Computed values

r2SCAN+rVV10 gives an amorphous solid of 34.0% Si, 66.0% Te by atoms (remark: a learned potential made the glass) a S_vib(300 K) of 4.91 k_B per atom and a vibrational zero-point energy of 31.4 meV per atom.

r2SCAN+rVV10 predicts that Zn₂₁.₇In₁₇.₄Sn₄.₃O₅₆.₅ glass (remark: a learned potential made the glass) has a S_vib(300 K) of 2.75 k_B per atom and a vibrational zero-point energy of 59.4 meV per atom.

r2SCAN+rVV10 gives arsenic-selenium-sulfur glass (34 at.% As, 32 at.% Se and 34 at.% S) (remark: a learned potential made the glass) a S_vib(300 K) of 4.56 k_B per atom and a vibrational zero-point energy of 32.1 meV per atom.

r2SCAN+rVV10 predicts that Sn₂₀.₇Ga₈.₇W₄O₆₆.₆ glass (remark: a learned potential made the glass) has a S_vib(300 K) of 2.33 k_B per atom and a vibrational zero-point energy of 70.8 meV per atom.

r2SCAN+rVV10 predicts that amorphous Ge44Si23Se33 (remark: a learned potential made the glass) has a S_vib(300 K) of 4.03 k_B per atom and a vibrational zero-point energy of 36.5 meV per atom.

r2SCAN predicts that amorphous Fe80B13Si7 (remark: a learned potential made the glass) has a S_vib(300 K) of 3.07 k_B per atom and a vibrational zero-point energy of 46.6 meV per atom.

r2SCAN+rVV10 gives Si₂₇.₉B₆.₅O₆₅.₆ glass (remark: a learned potential made the glass; the cells have voids) a S_vib(300 K) of 1.67 k_B per atom and a vibrational zero-point energy of 109 meV per atom.

r2SCAN+rVV10 gives non-crystalline SnO2-Ga2O3-GeO2 (22.6 mol% GeO2 and 13 mol% Ga2O3, balance SnO2) (remark: a learned potential made the glass) a S_vib(300 K) of 2.30 k_B per atom and a vibrational zero-point energy of 71.7 meV per atom.

r2SCAN+rVV10 gives Ta₁₀.₁Zr₉.₈Hf₇.₉Si₃.₈O₆₈.₄ glass (remark: a learned potential made the glass) a S_vib(300 K) of 2.33 k_B per atom and a vibrational zero-point energy of 73.5 meV per atom.

r2SCAN+rVV10 predicts that germanium-antimony-selenium glass (19 at.% Ge, 25 at.% Sb and 56 at.% Se) (remark: a learned potential made the glass) has a S_vib(300 K) of 5.16 k_B per atom and a vibrational zero-point energy of 24.2 meV per atom.

r2SCAN+rVV10 predicts that amorphous Ta75Ti14Hf11 oxide (remark: a learned potential made the glass) has a S_vib(300 K) of 2.39 k_B per atom and a vibrational zero-point energy of 71.9 meV per atom.

r2SCAN gives non-crystalline cobalt-niobium-boron (65 at.% Co, 6 at.% Nb and 29 at.% B) (remark: a learned potential made the glass) a S_vib(300 K) of 2.74 k_B per atom and a vibrational zero-point energy of 54.7 meV per atom.

r2SCAN predicts that non-crystalline Mo₇B₃ (remark: a learned potential made the glass) has a S_vib(300 K) of 2.98 k_B per atom and a vibrational zero-point energy of 52.7 meV per atom.

r2SCAN+rVV10 gives Y₁₃.₂Si₁₁.₃B₇.₅Al₅.₇O₆₂.₃ glass (remark: a learned potential made the glass) a S_vib(300 K) of 1.95 k_B per atom and a vibrational zero-point energy of 92.5 meV per atom.

r2SCAN+rVV10 gives Ti₂₀.₃Al₆.₂Zr₆.₂Si₁.₇O₆₅.₆ glass (remark: a learned potential made the glass) a S_vib(300 K) of 1.98 k_B per atom and a vibrational zero-point energy of 78.0 meV per atom.

r2SCAN+rVV10 predicts that C:H glass (78 at.% C and 22 at.% H, density 2.661 g/cm³) (remark: a learned potential made the glass; the glass is under strong stress) has a S_vib(300 K) of 0.438 k_B per atom and a vibrational zero-point energy of 207 meV per atom.

r2SCAN+rVV10 gives Si₃₅Mg₇.₂O₁₉.₁N₃₈.₇ glass (remark: a learned potential made the glass) a S_vib(300 K) of 1.40 k_B per atom and a vibrational zero-point energy of 105 meV per atom.

r2SCAN+rVV10 predicts that amorphous Hf67Si27Al6 oxide (remark: a learned potential made the glass) has a S_vib(300 K) of 2.20 k_B per atom and a vibrational zero-point energy of 78.8 meV per atom.

r2SCAN+rVV10 gives SiC₁.₃₈₁ glass (density 2.608 g/cm³) (remark: a learned potential made the glass) a S_vib(300 K) of 1.23 k_B per atom and a vibrational zero-point energy of 106 meV per atom.

r2SCAN+rVV10 gives amorphous Al47Si35Ti11Ba7 oxide (remark: a learned potential made the glass) a S_vib(300 K) of 1.84 k_B per atom and a vibrational zero-point energy of 91.9 meV per atom.

r2SCAN+rVV10 predicts that amorphous Si51Ca49 oxynitride with 39% N (remark: a learned potential made the glass) has a S_vib(300 K) of 1.96 k_B per atom and a vibrational zero-point energy of 86.3 meV per atom.

r2SCAN+rVV10 gives B₂₃.₄Mg₂₀.₈O₅₅.₈ glass (remark: a learned potential made the glass) a S_vib(300 K) of 1.67 k_B per atom and a vibrational zero-point energy of 106 meV per atom.

r2SCAN+rVV10 gives non-crystalline Ta2O5-SiO2 (42.9 mol% Ta2O5, balance SiO2) (remark: a learned potential made the glass) a S_vib(300 K) of 2.16 k_B per atom and a vibrational zero-point energy of 84.0 meV per atom.

r2SCAN+rVV10 gives phosphorus-selenium glass (11 at.% P and 89 at.% Se) (remark: a learned potential made the glass) a S_vib(300 K) of 5.10 k_B per atom and a vibrational zero-point energy of 27.6 meV per atom.

r2SCAN+rVV10 predicts that Si₃₈.₉Ba₂.₉O₁₃.₄N₄₄.₈ glass (remark: a learned potential made the glass) has a S_vib(300 K) of 1.42 k_B per atom and a vibrational zero-point energy of 107 meV per atom.

r2SCAN gives non-crystalline iron-silicon-boron (78 at.% Fe, 13 at.% Si and 9 at.% B) (remark: a learned potential made the glass) a S_vib(300 K) of 3.16 k_B per atom and a vibrational zero-point energy of 44.7 meV per atom.

r2SCAN+rVV10 gives Al₂₆.₁Ba₁₇.₄O₅₆.₅ glass (remark: a learned potential made the glass) a S_vib(300 K) of 2.55 k_B per atom and a vibrational zero-point energy of 72.9 meV per atom.

r2SCAN+rVV10 gives amorphous Si87Al13 oxynitride with 22% N (remark: a learned potential made the glass) a S_vib(300 K) of 1.55 k_B per atom and a vibrational zero-point energy of 105 meV per atom.

r2SCAN+rVV10 gives amorphous Si48B18Zn18K16 oxide (remark: a learned potential made the glass; the cells have voids) a S_vib(300 K) of 2.16 k_B per atom and a vibrational zero-point energy of 95.2 meV per atom.

r2SCAN+rVV10 predicts that arsenic-antimony-selenium glass (15 at.% As, 19 at.% Sb and 66 at.% Se) (remark: a learned potential made the glass) has a S_vib(300 K) of 5.29 k_B per atom and a vibrational zero-point energy of 23.4 meV per atom.

r2SCAN+rVV10 predicts that Hf₁₈.₇Zr₁₃Ti₁.₇O₆₆.₇ glass (remark: a learned potential made the glass) has a S_vib(300 K) of 2.36 k_B per atom and a vibrational zero-point energy of 68.1 meV per atom.

r2SCAN+rVV10 predicts that amorphous Si37B35H28 at 2.081 g/cm³ (remark: a learned potential made the glass) has a S_vib(300 K) of 1.37 k_B per atom and a vibrational zero-point energy of 135 meV per atom.